crystal & space group & theory & remark & result \\
\hline
SnBa$_6$O$_8$ & Fm-3m & r²SCAN & - & unit cell volume (60 atoms) 1252 Å³ \\
PtGd & Cmcm & r²SCAN & - & unit cell volume (8 atoms) 181.4 Å³ \\
GaAlSe$_3$ & Pmm2 & HSE06 & - & unit cell volume (10 atoms) 255.6 Å³; volume per atom 25.56 Å³ \\
fluorite-type In$_2$Au & - & r²SCAN & - & unit cell volume (Z = 4) 284.2 Å³ \\
AlGaFe$_2$Mn$_2$W$_2$ & P-4m2 & r²SCAN & - & unit cell volume 105.9 Å³; number of formula units Z 1 \\
SrAg4Sb2 & R-3m & rev-vdW-DF2 & - & unit cell volume (hexagonal axes, 21 atoms) 485.7 Å³ \\
SnPbSb$_2$ & P-6m2 & LDA & - & unit cell volume 139.4 Å³; number of formula units Z 1 \\
Ir₂BiO₆ & P3̄1m & r²SCAN & not the ground state & unit cell volume (Z = 1) 115.4 Å³; volume per atom 12.82 Å³ \\
BaSiO$_3$ & P2$_1$2$_1$2$_1$ & r²SCAN & - & unit cell volume 321.6 Å³; number of atoms in the cell 20; volume per atom 16.08 Å³ \\
Sb$_4$In$_2$SeS$_7$Cl$_2$ & P1 & PET-OMAD-S (machine-learned potential) & - & unit cell volume (16 atoms) 355.4 Å³ \\
ReO3-type AlF$_3$ & - & r²SCAN & - & unit cell volume 46.36 Å³; number of atoms in the cell 4; volume per atom 11.59 Å³ \\
trigonal ZrLi$_2$F$_6$ & - & PET-OMAD-S (machine-learned potential) & - & unit cell volume (9 atoms) 99.42 Å³ \\
CdHf$_2$C & Cmcm & r²SCAN & - & unit cell volume 272.0 Å³; number of formula units Z 4 \\
AgLiPd$_2$Zr$_2$ & Amm2 & r²SCAN & - & unit cell volume (Z = 2) 211.6 Å³; volume per atom 17.64 Å³ \\
Al$_9$PdNiEu & P-6m2 & SevenNet-l3i5 (machine-learned potential) & - & unit cell volume 218.6 Å³; number of atoms in the cell 12 \\
NiGe$_2$ & C2/m & PBEsol & - & unit cell volume 177.6 Å³; number of formula units Z 4 \\
Co$_7$Ge & C2/m & r²SCAN & - & unit cell volume (Z = 4) 359.7 Å³ \\
CuLa$_2$Te$_4$ & P2$_1$/m & r2SCAN+rVV10 & - & unit cell volume (14 atoms) 421.7 Å³ \\
AuKS$_2$ & Pmmm & r2SCAN+rVV10 & - & unit cell volume 101.2 Å³; number of atoms in the cell 4; volume per atom 25.29 Å³ \\
Al$_{10}$Co$_4$TiTa & C2/m & SevenNet-0 (machine-learned potential) & - & unit cell volume (32 atoms) 447.7 Å³ \\
MoW & R-3m & PBE & - & unit cell volume (hexagonal axes) 98.24 Å³; number of formula units Z 3 \\
CuNi$_2$Mg$_2$ & P4/mbm & r²SCAN & - & unit cell volume (Z = 2) 142.5 Å³; volume per atom 14.25 Å³ \\
orthorhombic-I HfO$_2$ & - & r²SCAN & - & unit cell volume (24 atoms) 265.2 Å³ \\
FeMn$_5$C$_2$ & Pmn2$_1$ & r²SCAN & - & unit cell volume (16 atoms) 142.2 Å³ \\